DFT results

Within r2SCAN meta-GGA, a defect pair of F at the O position and Sr at the Hf position (FO–SrHf) in polar orthorhombic hafnia (#29) is found to have an association energy for F_{O}^1+ + Sr_{Hf}^2- → (F_{O}–Sr_{Hf})^1- (> 0 is attractive) of 0.84 eV and an association energy for F_{O}^1- + Sr_{Hf}^2- → (F_{O}–Sr_{Hf})^3- (> 0 is attractive) of 0.39 eV.